DFT-HSE06 predicts that Tl2CdGeTe4 in No. 121 has a computed least direct gap of 0.76 eV, a computed band gap with spin-orbit coupling of 0.59 eV and a computed least direct gap with spin-orbit coupling of 0.63 eV.
r²SCAN+U+rVV10 predicts that SrAgFe2Cl8 in No. 12 has an energy above hull of 85 meV/atom and a density of 3.02 g/cm³.
DFT-r2SCAN predicts that MgCo4B4 in P42/nmc has an energy of formation of -0.21 eV/atom.
DFT-r2SCAN gives ZrNbW4 in No. 216 a mean Bader basin volume (Zr) of 13.7 Å³, a mean Bader basin volume (Nb) of 15.9 Å³ and a mean Bader basin volume (W) of 19.5 Å³.